First-principles data

r2SCAN+rVV10 run on rhombohedral SbCrF6 in #148 finished: formation energy = -2.73 eV per atom